With the RPA on formation and cohesion (on r2SCAN's orbitals), we obtain for TaNiSn (space group F$\bar{4}$3m) a cohesive energy E$_{coh}$ from ACFDT-RPA of 5.34 eV/atom.
Calculations on Te$_2$O$_5$ (space group P2$_1$) with the RPA on formation and cohesion (on r2SCAN's orbitals) yield a cohesive energy E$_{coh}$ from ACFDT-RPA of 3.42 eV/atom and a formation energy in the random phase approximation of -1.03 eV/atom.
Calculations on GeSiTe$_3$ (space group P$\bar{3}$1m) with the RPA on formation and cohesion (on r2SCAN's orbitals) yield a cohesive energy E$_{coh}$ from ACFDT-RPA of 3.03 eV/atom and a formation energy in the random phase approximation of -0.037 eV/atom.
With the RPA on formation and cohesion (on r2SCAN's orbitals), we obtain for PbZnF6 (space group R-3) a cohesive energy E$_{coh}$ from ACFDT-RPA of 3.21 eV/atom and a formation energy in the random phase approximation of -2.16 eV/atom.